Simulation summary

formula & space group & method & result \\
\hline
Sc$_6$As$_2$PSb$_3$ & C2/m & SOGGA11 & unit-cell volume 558.0 Å³; number of formula units Z 2 \\
Fe$_5$NiAl$_6$ & Cmmm & r2SCAN meta-GGA & unit-cell volume 301.9 Å³; number of formula units Z 2; volume per atom 12.58 Å³ \\
ScCo$_4$Au & F$\bar{4}$3m & GGA-PBEsol & unit-cell volume 310.0 Å³; number of formula units Z 4; volume per atom 12.92 Å³ \\
SnSi$_2$ & I4/mmm & GFN1-xTB (tight binding) & unit-cell volume 100.4 Å³; number of formula units Z 2; volume per atom 16.74 Å³ \\